Simulation summary

We ran r2SCAN on Ag5BS4 in Pmmn (at 300 K) and found that its frequency below which heat is carried in 100 nm grains (50%) is 37 cm-1 and its frequency below which heat is carried in 100 nm grains (90%) is 194 cm-1. We ran HSE06 on Lu_Sr in SrWO4 in C2/c (1 in 4) and found that its theoretical widest gap near the Fermi level is 3.874 eV, its theoretical gap between filled and empty levels is 1.009 eV, its net spin moment of the cell is 1 μB and its largest spin moment on one atom is 0.684 μB.